Computed values

r²SCAN predicts that ScRhAs (Pnma) has a cell volume V of 196.6 Å³ and a number of atoms in the cell of 12.
r²SCAN predicts that Ta2CH2 (P-3m1) has a cell volume (5 atoms) of 45.65 Å³.